{"compound": "Mo3Nb6Ti", "space_group": "P2_1/m, no. 11", "method": "DFT (r2SCAN)", "DOS at E_F [per eV per atom]": 0.92}
{"compound": "CuPt2Rh", "space_group": "I4/mmm, no. 139", "method": "DFT (r2SCAN)", "DOS at E_F [per eV per atom]": 1.01}
{"compound": "InGa2Sn2", "space_group": "P4/mbm", "method": "DFT (r2SCAN)", "DOS at E_F [per eV per atom]": 0.51}
{"compound": "Al3PtSc2", "space_group": "R-3m, no. 166", "method": "DFT (r2SCAN)", "DOS at E_F [per eV per atom]": 0.66}